formula, space group, functional, unit cell volume [Å³], number of atoms in the cell
Al₈Fe₅, I-43m, r²SCAN, 681.7, 52